Task: estimate the r2SCAN result for Mg2 N1 P1 Zn1 (P4/mmm, #123).
Answer: m_e* 0.19 m_e

Q: What does r2SCAN give for Ca6Ge2Se3S5 (Pm)?
A: The m_e* is 0.34 m_e.